{"formula": "BaNb5O8", "sg": "P4/m, No. 83", "xc": "DFT-r2SCAN", "unit-cell volume [Å³]": 180.7, "number of formula units Z": 1, "volume per atom [Å³]": 12.91}
{"formula": "Ti3PdC", "sg": "I4/mcm, No. 140", "xc": "DFT-r2SCAN", "cell volume [Å³]": 283.8, "number of atoms in the cell": 20}
{"formula": "Ge2Sb2Te5", "sg": "R-3m, No. 166", "xc": "vdW-DF3-opt2", "conventional cell volume (hexagonal axes, Z = 3) [Å³]": 828.4, "volume per atom [Å³]": 30.68}
{"formula": "Cd4SSeTe2", "sg": "P3m1", "xc": "DFT-PBEsol", "unit cell volume [Å³]": 239.5, "number of formula units Z": 1}